formula, space group, method, N(E_F) [per eV per atom]
Ta2MoTe2S4, P3m1, r2SCAN+rVV10, 0.58